Computed values

thallium silver mercury sulfide TlAgHgS2 [C2/m] by r2SCAN+rVV10 -> mean Bader basin volume (Tl) 28.1 Å³, mean Bader basin volume (Ag) 20.9 Å³, mean Bader basin volume (Hg) 24.6 Å³, mean Bader basin volume (S) 24.6 Å³
MgCuP2O7 [C2] by r2SCAN+U -> mean Bader basin volume (Cu) 10.1 Å³, mean Bader basin volume (Mg) 4.7 Å³, mean Bader basin volume (P) 2.7 Å³, mean Bader basin volume (O) 13.9 Å³
C12H16Cl2O2 [P21/c] by r2SCAN+rVV10 -> mean Bader basin volume (C) 9.0 Å³, mean Bader basin volume (H) 6.4 Å³, mean Bader basin volume (O) 13.8 Å³, mean Bader basin volume (Cl) 30.2 Å³
intermetallic HfMnRuPt [F-43m] by DFT-r2SCAN -> mean Bader basin volume (Hf) 12.1 Å³, mean Bader basin volume (Mn) 11.1 Å³, mean Bader basin volume (Ru) 18.9 Å³, mean Bader basin volume (Pt) 21.9 Å³